First-principles data

Within GGA-PBEsol, PbFe2ZrO6 (R3) is found to have a total spin moment of 0.00 μB/formula unit.

Lu2Mg2Co15 (P-3m1) was studied in r2SCAN meta-GGA, where its total spin moment equals 24.37 μB/formula unit.

NaSrAs (P63/mmc) was studied in r2SCAN meta-GGA, where its total spin moment equals 0.00 μB/formula unit.

CaCu₂Si₂ (I4/mmm) was studied in GGA-PBEsol, where its total spin moment equals 0.00 μB/formula unit.

Ca4Sc3N5 (R-3m) was studied in r2SCAN meta-GGA, where its total spin moment equals 0.00 μB/formula unit.

Within r2SCAN meta-GGA, Ir2Si3Te3 (R-3) is found to have a total spin moment of 0.00 μB/formula unit.

Within r²SCAN+U, ScCrO3 (Pnma) is found to have a total spin moment of 0.00 μB/formula unit.

CaYMn₄Ge₄ (P4/mmm) was studied in r2SCAN meta-GGA, where its total spin moment equals 0.00 μB/formula unit.

Pd2HfIn (Fm-3m) was studied in r2SCAN meta-GGA, where its total spin moment equals 0.00 μB/formula unit.

Within r²SCAN+rVV10, MgFe(OH)4 (P-3m1) is found to have a total spin moment of 4.0 μB/formula unit.

Within r2SCAN meta-GGA, RhPd₄Ga₂Al₄ (P3̄m1) is found to have a total spin moment of 0.00 μB/formula unit.

Within GGA-PBE, CsNaO (P6₃mc) is found to have a total spin moment of 0.00 μB/formula unit.